DFT (r2SCAN) run on Pd₄Pt₃Fe₈Mn (#99) finished: unit cell volume (16 atoms) = 219.5 Å³, volume per atom = 13.72 Å³
DFT-PBEsol run on MnCu₄Si₂S₇ (#5) finished: unit cell volume = 487.9 Å³, number of formula units Z = 2, volume per atom = 17.42 Å³
PBE+D3 run on Pb₂O₃ (#63) finished: unit cell volume (Z = 4) = 318.6 Å³
DFT (LDA) run on MgZnO2 (P-4m2) finished: unit cell volume = 46.50 Å³, number of formula units Z = 1
r2SCAN+rVV10 run on PdCl₂ (#137) finished: unit cell volume (Z = 2) = 137.6 Å³, volume per atom = 22.94 Å³
r2SCAN+U+rVV10 run on VTlRbCl₄ (#107) finished: unit cell volume (Z = 2) = 385.6 Å³
PET-OMat-S (machine-learned potential) run on RhNiSi4 (R-3m) finished: unit cell volume (hexagonal axes, Z = 3) = 257.5 Å³
hybrid DFT (HSE06) run on Li3AgH4Se4 (P2) finished: unit cell volume (Z = 1) = 227.8 Å³
optB88-vdW run on GaInScN₃ (#44) finished: unit cell volume (12 atoms) = 171.2 Å³, volume per atom = 14.27 Å³
DFT-PBEsol run on Nb₂W₂CN₃ (#38) finished: unit cell volume (Z = 2) = 166.3 Å³, volume per atom = 10.39 Å³
DFT (r2SCAN) run on K₂CdC₂O₆ (#166) finished: unit cell volume (hexagonal axes, 33 atoms) = 438.6 Å³, volume per atom = 13.29 Å³
SevenNet-0 (machine-learned potential) run on CdCsH₃ (#221) finished: unit cell volume = 81.52 Å³, number of formula units Z = 1
DFT-PBEsol run on Zn₂CdS₃ (#119) finished: unit cell volume = 251.5 Å³, number of atoms in the cell = 12
DFT (r2SCAN) run on Au₂Ca₅O₈ (#139) finished: unit cell volume (30 atoms) = 393.4 Å³
MACE-MPA-0 (machine-learned potential) run on Pd3Se4 (C2/m) finished: unit cell volume (14 atoms) = 283.3 Å³
rSCAN run on ZrNbCN (#160) finished: unit cell volume (hexagonal axes, Z = 3) = 140.2 Å³, volume per atom = 11.69 Å³
hybrid DFT (HSE06) run on Ru2Te (P63/mmc) finished: unit cell volume (6 atoms) = 103.4 Å³
DFT (r2SCAN) run on CoYC₂ (#38) finished: unit cell volume (8 atoms) = 95.44 Å³, volume per atom = 11.93 Å³
DFT-PBEsol run on rhombohedral NbKO₃ (#160) finished: unit cell volume (hexagonal axes) = 192.4 Å³, number of atoms in the cell = 15
r2SCAN+rVV10 run on SnCrAuTe₅ (#8) finished: unit cell volume = 491.7 Å³, number of atoms in the cell = 16
r2SCAN+rVV10 run on TiHfSe₄ (#15) finished: unit cell volume = 568.4 Å³, number of atoms in the cell = 24
DFT (LDA) run on AlNi₂In (#123) finished: unit cell volume (4 atoms) = 51.79 Å³
DFT (r2SCAN) run on TiNb2Si6 (C222) finished: unit cell volume = 258.7 Å³, number of atoms in the cell = 18, volume per atom = 14.37 Å³
rev-vdW-DF2 run on CdVTaBr₆ (#8) finished: unit cell volume = 448.0 Å³, number of atoms in the cell = 18